HSE06 run on IrB₃ (P-6m2, hexagonal) finished: unit cell volume = 33.65 Å³, number of atoms in the cell = 4
PBE run on ordered Si₀.₁Ge₀.₉ (Imm2, orthorhombic) finished: unit cell volume = 471.3 Å³, number of atoms in the cell = 20